First-principles data

* indium monosulfide (space group R3m, rhombohedral), Cl-for-S substitution, Wyckoff position 3a at (0, 0, 0.29), chemical potentials most favourable to the defect: r²SCAN+rVV10 with HSE06 band edges (remark: further charges may be stable) formation energy with Fermi level in mid gap 0.56 eV
* O24 P6 Sr1 Zr4 (space group R3̄, rhombohedral), O vacancy, 18f position, fractional coordinates 0.0, 0.18, 0.09, synthesis conditions most favouring the defect: r²SCAN with HSE06 band edges formation energy with Fermi level in mid gap 1.67 eV